MS1 predicts that Rb₂HfFBr₅ in I4mm, No. 107 has a unit cell volume of 630.4 Å³ and a number of formula units Z of 2.